Q: What does r2SCAN give for cubic Sm3GaC (Pm-3m)?
A: The density of states at the Fermi energy is 0.25 per eV per atom, the bare electronic specific heat coefficient γ is 3.00 mJ/(mol K²) and the crystallographic density D_x is 7.15 g/cm^3.

Q: What does r2SCAN+rVV10 give for Na3YbAt6 (C2)?
A: The density of states at the Fermi energy is 0.41 per eV per atom, the bare electronic specific heat coefficient γ is 9.6 mJ/(mol K²), the crystallographic density D_x is 6.29 g/cm^3, the formation energy per atom including spin-orbit coupling is -1.101 eV/atom and the DOS at E_F with SOC is 0.66 per eV per atom.

Task: estimate the r2SCAN result for monoclinic Sm2Mo2C3 (C2/m).
Answer: density of states at the Fermi energy 0.44 per eV per atom, bare electronic specific heat coefficient γ 7.28 mJ/(mol K²) and crystallographic density D_x 8.04 g/cm^3

Task: estimate the r2SCAN result for hexagonal Sm7Rh3 (P6_3mc).
Answer: density of states at the Fermi energy 0.90 per eV per atom, bare electronic specific heat coefficient γ 21.1 mJ/(mol K²), crystallographic density D_x 8.36 g/cm^3 and total magnetic moment without the 4f contribution 0.43 μB per formula unit

Task: estimate the r2SCAN result for amorphous W64Ta24Cu12 (remark: a learned potential made the glass).
Answer: DOS at E_F 0.69 per eV per atom and band-structure Sommerfeld coefficient γ_band 1.9 ×10⁻⁴ k_B/K per atom

Task: estimate the r2SCAN result for W–Mg glass (71 at.% W and 29 at.% Mg) (remark: a learned potential made the glass; the alloy has partly unmixed; some cells are partly ordered).
Answer: DOS at E_F 0.60 per eV per atom and band-structure Sommerfeld coefficient γ_band 1.7 ×10⁻⁴ k_B/K per atom

Task: estimate the r2SCAN result for DyMnSi (Pnma).
Answer: density of states at the Fermi energy 0.73 per eV per atom, bare electronic specific heat coefficient γ 5.13 mJ/(mol K²), crystallographic density D_x 7.16 g/cm^3 and total magnetic moment without the 4f contribution 0.00 μB per formula unit

Task: estimate the r2SCAN result for Zr–Ti glass (63 at.% Zr and 37 at.% Ti) (remark: a learned potential made the glass; some cells are partly ordered).
Answer: DOS at E_F 1.2 per eV per atom and band-structure Sommerfeld coefficient γ_band 3.5 ×10⁻⁴ k_B/K per atom

Q: What does r2SCAN give for W–Si–N glass (50 at.% W, 11 at.% Si and 39 at.% N) (remark: a learned potential made the glass)?
A: The DOS at E_F is 0.34 per eV per atom and the band-structure Sommerfeld coefficient γ_band is 0.97 ×10⁻⁴ k_B/K per atom.

Q: What does r2SCAN give for Zr–Ta glass (63 at.% Zr and 37 at.% Ta) (remark: a learned potential made the glass; some cells are partly ordered)?
A: The DOS at E_F is 1.1 per eV per atom and the band-structure Sommerfeld coefficient γ_band is 3.1 ×10⁻⁴ k_B/K per atom.

Task: estimate the r2SCAN result for amorphous Zr75Ti18Si7 (remark: a learned potential made the glass; some cells are partly ordered).
Answer: DOS at E_F 1.1 per eV per atom and band-structure Sommerfeld coefficient γ_band 3.2 ×10⁻⁴ k_B/K per atom

Task: estimate the r2SCAN result for orthorhombic Sm3Ru2Ge2 (Pbcm).
Answer: density of states at the Fermi energy 0.34 per eV per atom, bare electronic specific heat coefficient γ 5.67 mJ/(mol K²) and crystallographic density D_x 8.82 g/cm^3

Q: What does r2SCAN give for amorphous Cu66Ni19P15 (remark: a learned potential made the glass)?
A: The DOS at E_F is 0.35 per eV per atom and the band-structure Sommerfeld coefficient γ_band is 0.99 ×10⁻⁴ k_B/K per atom.

Q: What does r2SCAN give for WB glass (atomic ratio W:B = 70:30) (remark: a learned potential made the glass)?
A: The DOS at E_F is 0.44 per eV per atom and the band-structure Sommerfeld coefficient γ_band is 1.2 ×10⁻⁴ k_B/K per atom.

Task: estimate the r2SCAN result for tetragonal Sm2Pd2Cd (P4/mbm).
Answer: density of states at the Fermi energy 0.64 per eV per atom, bare electronic specific heat coefficient γ 7.55 mJ/(mol K²) and crystallographic density D_x 9.12 g/cm^3

Task: estimate the r2SCAN result for Sm9Sb5O5 (P4/n) (remark: 4f levels left out).
Answer: density of states at the Fermi energy 0.24 per eV per atom, bare electronic specific heat coefficient γ 10.8 mJ/(mol K²), crystallographic density D_x 7.38 g/cm^3 and DOS at E_F with SOC 0.25 per eV per atom